Computed values

r²SCAN+rVV10 predicts that Sc₃SeS₃ [I4₁32, no. 214] has a cell volume (56 atoms) of 1169 Å³.

GGA-PBEsol gives In₂CuMnS₄ (indium copper manganese sulfide) [Pmm2, no. 25] a cell volume (Z = 1) of 175.4 Å³ and a volume per atom of 21.92 Å³.

r²SCAN+rVV10 predicts that In4SnTeS4 [R3m] has a cell volume (hexagonal axes, Z = 3) of 854.4 Å³ and a volume per atom of 28.48 Å³.

r²SCAN+rVV10 predicts that Zn₂InAsSe₂ [Imm2, no. 44] has a cell volume of 292.6 Å³ and a number of atoms in the cell of 12.